- SnScMg<sub>2</sub> [P4/mmm], +2.4% isotropic strain within the (001) plane: GGA-PBEsol lowest ω<sub>opt</sub>(Γ) (< 0 if imaginary) 138.1 cm-1
- Al5In3Se8 [Cm]: r²SCAN+D3(BJ) m<sub>h</sub>* (harmonic average over directions) 0.410 mₑ, mixing enthalpy with respect to P63/mmc InSe and P63/mmc AlSe -7.970 meV per atom
- amorphous Ge5Te64Se31: r²SCAN+rVV10 (remark: a learned potential made the glass; this method failed its lab check; its conductivities tend to be low) κ<sub>AF</sub> at 600 K 0.139 W m⁻¹ K⁻¹
- NASICON-type MnTi<sub>4</sub>P<sub>6</sub>O<sub>24</sub>: r²SCAN+U shifted to the HSE06 gap n(0) 1.82, ε<sub>∞</sub> 3.33, refractive index at a wavelength of 589 nm 1.87, long-wavelength refractive-index anisotropy 0.005, Δn(589 nm) 0.008, Abbe number (ν<sub>d</sub>) 23